DFT results

NiSiO3 [R-3], using the NiGeO3 cell parameters; GGA-PBEsol (remark: without LO-TO splitting); ω_max(Γ) 670 cm^-1
Fr2RbAlCl6 [Fm-3m]; r2SCAN+rVV10; average Bader volume per Fr atom 44.0 Å3; average Bader volume per Rb atom 25.1 Å3; average Bader volume per Al atom 4.2 Å3; average Bader volume per Cl atom 32.6 Å3
Hf4AuSiC2 [P-6m2]; r2SCAN meta-GGA; D(EF) 0.42 per eV per atom
Sc4Pd2AgGa [R-3m]; r2SCAN meta-GGA; D(EF) 0.59 per eV per atom
AgCuOTe [P4/nmm]; r2SCAN meta-GGA; net magnetization 0.00 μB per atom
Cr2FeIr9 [P4/mmm]; r2SCAN meta-GGA; formation energy -0.19 eV atom⁻¹
Mn(BH4)2 [I41/acd]; r2SCAN meta-GGA; ΔE_hull 0.0 meV atom⁻¹; E_coh per atom 3.24 eV atom⁻¹; crystallographic density Dx 1.59 g/cc
LaIn8 [I4/mmm]; r2SCAN meta-GGA; D(EF) 0.54 per eV per atom
Pd3AuInSn [P3m1]; SevenNet-l3i5 (machine-learned potential); C11 155.8 GPa; C12 127.2 GPa; C13 97.76 GPa; C33 172.5 GPa; C44 7.14 GPa
hexagonal Ge2Bi2Te5; HISS; theoretical smallest valence-to-conduction band gap at the same k-point 1.136 eV
tetragonal MgSb2O6(100) covered by tetragonal TaRu(101); r2SCAN+rVV10 (remark: this method failed a lab check: work of separation); ideal work of separation (W_sep) 3.99 J m⁻²
NbSeSCl2 [C2/m], carriers: electrons; HSE06 with spin-orbit coupling where it matters, over all directions; average electron effective mass 0.83 m_e
LaGaSi [Pmma]; r2SCAN meta-GGA; worst-axis resistivity scaling figure of merit ρ0 × λ 59.3 ×10⁻¹⁶ Ω m²
Mg2TaN3 [C2/c]; optB88-vdW (remark: doubtful: it includes the strain energy of another functional's geometry); formation energy -1.35 eV atom⁻¹
Cu3ZrO4 [C2/c]; r2SCAN meta-GGA; theoretical smallest direct gap 0.81 eV
AgSbTe2 [R-3m], (11-23) face; r2SCAN meta-GGA (remark: perhaps lowered by a distortion); E_surf 0.27 J m⁻²